Q: What does DFT (LDA) give for CdI2-type silicon(IV) sulfide?
A: The cell volume V is 52.33 Å³ and the number of atoms in the cell is 3.